Computed values

Y3NiSi3 (Imm2) by r2SCAN => energy above hull 52 meV/atom, cohesive energy 5.28 eV/atom, states at Fermi level 0.53 per eV per atom, unenhanced Sommerfeld coefficient 8.75 mJ/(mol K²), density 4.77 g/cm³
Sc$_{3}$Rh$_{4}$Cu (R$\bar{3}$m) by r2SCAN => energy above hull 0.0 meV/atom, cohesive energy 5.56 eV/atom, states at Fermi level 0.39 per eV per atom, unenhanced Sommerfeld coefficient 7.36 mJ/(mol K²), density 8.21 g/cm³
CaCuSn$_{2}$ (Cmcm) by r2SCAN => energy above hull 19 meV/atom, cohesive energy 3.52 eV/atom, states at Fermi level 0.27 per eV per atom, unenhanced Sommerfeld coefficient 2.52 mJ/(mol K²), density 5.91 g/cm³, formation energy with spin-orbit coupling -0.398 eV/atom
Yb2Co12P7 (P-6) by r2SCAN => energy above hull 0.0 meV/atom, cohesive energy 4.72 eV/atom, states at Fermi level 0.46 per eV per atom, unenhanced Sommerfeld coefficient 22.9 mJ/(mol K²), density 8.57 g/cm³, formation energy with spin-orbit coupling -0.701 eV/atom
MnPd$_{4}$Pt (Cmmm) by r2SCAN => energy above hull 0.0 meV/atom, cohesive energy 4.51 eV/atom, states at Fermi level 0.64 per eV per atom, unenhanced Sommerfeld coefficient 9.06 mJ/(mol K²), density 12.54 g/cm³, formation energy with spin-orbit coupling -0.288 eV/atom
ZrTiTe (Pnma) by r2SCAN => energy above hull 0.0 meV/atom, cohesive energy 4.91 eV/atom, states at Fermi level 0.42 per eV per atom, unenhanced Sommerfeld coefficient 2.97 mJ/(mol K²), density 7.28 g/cm³, formation energy with spin-orbit coupling -0.687 eV/atom
CaRh$_{3}$ZnGa (P$\bar{6}$m2) by r2SCAN => energy above hull 77 meV/atom, cohesive energy 4.33 eV/atom, states at Fermi level 0.47 per eV per atom, unenhanced Sommerfeld coefficient 6.66 mJ/(mol K²), density 7.91 g/cm³
Zr$_{2}$TiTe$_{6}$ (C2/m) by r2SCAN+rVV10 => energy above hull 12 meV/atom, cohesive energy 4.51 eV/atom, states at Fermi level 0.29 per eV per atom, unenhanced Sommerfeld coefficient 6.21 mJ/(mol K²), density 6.18 g/cm³, formation energy with spin-orbit coupling -0.965 eV/atom
Li$_{4}$RhPdCd$_{2}$ (P$\bar{4}$m2) by r2SCAN => energy above hull 3 meV/atom, cohesive energy 2.55 eV/atom, states at Fermi level 0.34 per eV per atom, unenhanced Sommerfeld coefficient 6.48 mJ/(mol K²), density 6.14 g/cm³
Sc$_{4}$RuIr$_{3}$ (I4/mmm) by r2SCAN => energy above hull 1 meV/atom, cohesive energy 6.50 eV/atom, states at Fermi level 0.29 per eV per atom, unenhanced Sommerfeld coefficient 5.44 mJ/(mol K²), density 10.82 g/cm³, formation energy with spin-orbit coupling -1.009 eV/atom
Ca$_{4}$PtAg$_{2}$ (R$\bar{3}$m) by r2SCAN => energy above hull 94 meV/atom, cohesive energy 3.26 eV/atom, states at Fermi level 0.54 per eV per atom, unenhanced Sommerfeld coefficient 8.89 mJ/(mol K²), density 5.04 g/cm³, formation energy with spin-orbit coupling -0.421 eV/atom
Sr$_{2}$NiPd (R3m) by r2SCAN+rVV10 => energy above hull 80 meV/atom, cohesive energy 3.56 eV/atom, states at Fermi level 0.40 per eV per atom, unenhanced Sommerfeld coefficient 3.76 mJ/(mol K²), density 4.62 g/cm³
orthorhombic PrPd2Ga intermetallic (Pnma) by r2SCAN => energy above hull 0.0 meV/atom, states at Fermi level 0.46 per eV per atom, unenhanced Sommerfeld coefficient 4.36 mJ/(mol K²), density 9.05 g/cm³
Sr$_{2}$Ir$_{3}$Zn$_{9}$ (C2/c) by r2SCAN => energy above hull 43 meV/atom, cohesive energy 3.04 eV/atom, states at Fermi level 0.43 per eV per atom, unenhanced Sommerfeld coefficient 14.1 mJ/(mol K²), density 9.01 g/cm³, formation energy with spin-orbit coupling -0.304 eV/atom
La$_{2}$Ni$_{2}$Al$_{3}$ (C2/m) by r2SCAN => energy above hull 41 meV/atom, cohesive energy 4.53 eV/atom, states at Fermi level 0.69 per eV per atom, unenhanced Sommerfeld coefficient 11.34 mJ/(mol K²), density 5.71 g/cm³
Ag5SbTe4 (C2/m) by r2SCAN+rVV10 => energy above hull 98 meV/atom, cohesive energy 2.86 eV/atom, states at Fermi level 0.07 per eV per atom, unenhanced Sommerfeld coefficient 1.7 mJ/(mol K²), density 7.62 g/cm³, formation energy with spin-orbit coupling 0.011 eV/atom
La$_{3}$Ag$_{3}$In$_{8}$ (Immm) by r2SCAN => energy above hull 1 meV/atom, cohesive energy 3.32 eV/atom, states at Fermi level 0.22 per eV per atom, unenhanced Sommerfeld coefficient 7.3 mJ/(mol K²), density 7.86 g/cm³
Sr$_{2}$IrPtSn$_{4}$ (Amm2) by r2SCAN => energy above hull 9 meV/atom, cohesive energy 4.38 eV/atom, states at Fermi level 0.36 per eV per atom, unenhanced Sommerfeld coefficient 6.88 mJ/(mol K²), density 8.68 g/cm³, formation energy with spin-orbit coupling -0.686 eV/atom
Sc$_{2}$CoCuIn$_{4}$ (Amm2) by r2SCAN => energy above hull 72 meV/atom, cohesive energy 3.58 eV/atom, states at Fermi level 0.45 per eV per atom, unenhanced Sommerfeld coefficient 8.56 mJ/(mol K²), density 7.23 g/cm³
BaPtZnSn$_{2}$ (P4/nmm) by r2SCAN => energy above hull 0.0 meV/atom, cohesive energy 3.84 eV/atom, states at Fermi level 0.37 per eV per atom, unenhanced Sommerfeld coefficient 4.40 mJ/(mol K²), density 8.49 g/cm³, formation energy with spin-orbit coupling -0.690 eV/atom
Y$_{2}$MgAu (P4/mmm) by r2SCAN => energy above hull 58 meV/atom, cohesive energy 3.86 eV/atom, states at Fermi level 0.79 per eV per atom, unenhanced Sommerfeld coefficient 7.40 mJ/(mol K²), density 6.61 g/cm³, formation energy with spin-orbit coupling -0.529 eV/atom
Y2Ni3Ge (P63/mmc) by r2SCAN => energy above hull 61 meV/atom, cohesive energy 4.89 eV/atom, states at Fermi level 0.53 per eV per atom, unenhanced Sommerfeld coefficient 7.44 mJ/(mol K²), density 7.44 g/cm³
Pd$_{7}$Bi$_{2}$Te$_{2}$ (C2/m) by r2SCAN => energy above hull 70 meV/atom, cohesive energy 3.69 eV/atom, states at Fermi level 0.27 per eV per atom, unenhanced Sommerfeld coefficient 7.0 mJ/(mol K²), density 10.78 g/cm³, formation energy with spin-orbit coupling -0.219 eV/atom
Fe$_{3}$Pt$_{13}$ (Amm2) by r2SCAN => energy above hull 96 meV/atom, cohesive energy 5.64 eV/atom, states at Fermi level 0.78 per eV per atom, unenhanced Sommerfeld coefficient 29.4 mJ/(mol K²), density 18.8 g/cm³, formation energy with spin-orbit coupling -0.132 eV/atom